{"compound": "NbCo4Ir", "space_group": "No. 216", "method": "r²SCAN", "E_hull [meV atom⁻¹]": 16, "cohesion energy [eV per atom]": 5.59, "DOS at the Fermi level [per eV per atom]": 0.81, "γ_band [mJ/(mol K²)]": 11.46, "calculated density [g/cc]": 11.64, "E_form (SOC) [eV per atom]": -0.182}
{"compound": "Fr2InAmI6", "space_group": "No. 225", "method": "r²SCAN+rVV10", "E_hull [meV atom⁻¹]": 39, "DOS at the Fermi level [per eV per atom]": 0.42, "γ_band [mJ/(mol K²)]": 10.0, "calculated density [g/cc]": 5.38, "E_form (SOC) [eV per atom]": -1.330}
{"compound": "MnRh5Cu2", "space_group": "No. 139", "method": "r²SCAN", "E_hull [meV atom⁻¹]": 59, "cohesion energy [eV per atom]": 4.84, "DOS at the Fermi level [per eV per atom]": 0.99, "γ_band [mJ/(mol K²)]": 18.72, "calculated density [g/cc]": 10.95}
{"compound": "MgCoCuZn", "space_group": "No. 47", "method": "PBEsol+DMFT", "Sommerfeld parameter γ [mJ/(mol K²)]": 6.488}
{"compound": "Y2In3Ga2", "space_group": "No. 65", "method": "r²SCAN", "E_hull [meV atom⁻¹]": 92, "cohesion energy [eV per atom]": 3.56, "DOS at the Fermi level [per eV per atom]": 0.50, "γ_band [mJ/(mol K²)]": 8.19, "calculated density [g/cc]": 6.59}
{"compound": "Sr2RhCu3Ga4", "space_group": "P-4m2", "method": "r²SCAN", "E_hull [meV atom⁻¹]": 57, "cohesion energy [eV per atom]": 3.61, "DOS at the Fermi level [per eV per atom]": 0.47, "γ_band [mJ/(mol K²)]": 11.1, "calculated density [g/cc]": 6.62}
{"compound": "amorphous As40S50Se10", "method": "r²SCAN+rVV10", "remark": "a learned potential made the glass", "vibrational entropy at 300 K [k_B per atom]": 4.26, "zero-point vibrational energy [meV atom⁻¹]": 35.3}
{"compound": "Y8BiSb3Te4", "space_group": "No. 166", "method": "r²SCAN+rVV10", "E_hull [meV atom⁻¹]": 3, "cohesion energy [eV per atom]": 4.97, "DOS at the Fermi level [per eV per atom]": 0.38, "γ_band [mJ/(mol K²)]": 14.4, "calculated density [g/cc]": 6.33, "E_form (SOC) [eV per atom]": -1.479}